{"compound": "LaSnZn", "space_group": "P63/mmc, hexagonal", "method": "r2SCAN", "permittivity at 633 nm (ε1)": 1.0, "permittivity at 633 nm (ε2)": 13}
{"compound": "FeScZn", "space_group": "Imma, orthorhombic", "method": "r2SCAN", "magnetic moment [μB/atom]": 0.00}
{"compound": "PtSi3As2", "space_group": "P1", "method": "r2SCAN", "highest phonon frequency [cm-1]": 465, "highest longitudinal phonon frequency at gamma [cm-1]": 465, "mean phonon frequency [cm-1]": 257, "Debye temperature of the mean phonon frequency [K]": 492, "widest phonon gap [cm-1]": 19, "zero point energy [meV/atom]": 47.7}
{"compound": "Be2GeO4", "space_group": "Pc, monoclinic", "system": "temperature: 300", "method": "Boltzmann equation in r²SCAN", "mean lattice thermal conductivity at 300 K by the Boltzmann equation in r2SCAN [W/(m K)]": 51.43, "lattice thermal conductivity in its worst direction at 300 K by the Boltzmann equation in r2SCAN [W/(m K)]": 43.32, "ratio of the best direction's lattice thermal conductivity to the worst's at 300 K by the Boltzmann equation in r2SCAN": 1.36, "mean width of the phonons, as a share of their frequency, at 300 K by the Boltzmann equation in r2SCAN [%]": 0.40, "share of the lattice thermal conductivity that is tunnelling between modes at 300 K by the Boltzmann equation in r2SCAN [%]": 0.00}
{"compound": "In5LaZn", "space_group": "P4/mmm, tetragonal", "system": "(112) facet, terminated by 2 In, with LaZnIn beneath", "method": "r2SCAN", "outer atoms move out from slab middle (In) [Å]": 0.04}
{"compound": "Ge4Si3Sn5", "space_group": "P3m1, trigonal", "method": "HSE06", "calculated gap between filled and empty levels [eV]": 0.000}
{"compound": "Ag3Ga3Se8Si", "space_group": "P-4, tetragonal", "method": "r2SCAN", "lattice thermal conductivity along a at 300 K by the Boltzmann equation in r2SCAN [W/(m K)]": 0.87, "lattice thermal conductivity along b at 300 K by the Boltzmann equation in r2SCAN [W/(m K)]": 0.87, "lattice thermal conductivity along c at 300 K by the Boltzmann equation in r2SCAN [W/(m K)]": 0.72, "free path beyond which half of the heat is carried at 300 K by the Boltzmann equation in r2SCAN [nm]": 37.3, "mean lattice thermal conductivity with one isotope of each element at 300 K by the Boltzmann equation in r2SCAN [W/(m K)]": 0.82, "share of the heat-carrying phonons' scattering that is by four-phonon collisions at 300 K by the Boltzmann equation in r2SCAN [%]": 24.3}
{"compound": "AsS3Sc", "space_group": "Pnma, orthorhombic", "system": "H at an interstitial site (H_i), in the growth that favours it most", "method": "r²SCAN+rVV10 with HSE06 band edges", "formation energy with Fermi level at valence band top (charge +1) [eV]": -0.26, "formation energy with Fermi level at valence band top (charge -1) [eV]": 2.59}
{"compound": "Co3Ru", "space_group": "P-6m2", "system": "(0001) surface, ending in Ru over Co", "method": "r2SCAN", "work function [eV]": 5.18}
{"compound": "Al4Mn3O12Y", "space_group": "Im-3, cubic", "system": "at 600 K", "method": "r²SCAN+U", "frequency below which heat is carried in 100 nm grains (50%) [cm-1]": 112, "frequency below which heat is carried in 100 nm grains (90%) [cm-1]": 481}
{"compound": "Al7BN8", "space_group": "Cm, monoclinic", "system": "vacant N site (Va_N), site 2a at 0.42 0 0.67", "method": "r²SCAN with HSE06 band edges", "zero phonon line (electron capture at charge +2) [eV]": 3.87, "relaxation energy (electron capture at charge +2) [eV]": 1.12, "mean phonon energy (electron capture at charge +2) [meV]": 66, "lower bound on the Huang Rhys factor (electron capture at charge +2)": 16.9, "classical barrier to nonradiative capture (electron capture at charge +2) [eV]": 1.69, "emission peak if radiative (electron capture at charge +2) [eV]": 2.75}
{"compound": "EuGaSn", "space_group": "P63/mmc, hexagonal", "method": "r2SCAN", "sunlight absorbed by an opaque piece [%]": 48, "daylight through a 10 nm film [%]": 18, "width of hyperbolic range [eV]": 0.00, "mean interband ε2 from 800 to 2500 nm": 18}
{"compound": "NiO8Se2Sr", "space_group": "R-3, rhombohedral", "method": "r²SCAN+U", "highest phonon frequency [cm-1]": 914, "highest longitudinal phonon frequency at gamma [cm-1]": 907, "mean phonon frequency [cm-1]": 384, "Debye temperature of the mean phonon frequency [K]": 736, "widest phonon gap [cm-1]": 338, "zero point energy [meV/atom]": 71.4}
{"compound": "Rh12ScZr3", "space_group": "P4/mmm, tetragonal", "system": "neutral vacant Rh site (Va_Rh) (site 3 of 5), 32-atom cell, from the pure elements", "method": "r2SCAN", "formation energy [eV]": 2.21}
{"compound": "Sn3S", "space_group": "Pmm2", "method": "r²SCAN+rVV10", "density [g/cm³]": 6.08}
{"compound": "P41212 Ti5Si4(100) on P42/mnm TiO2(110)", "method": "r²SCAN+rVV10", "remark": "this method failed a lab check: work of separation", "work of separation [J/m²]": 2.31}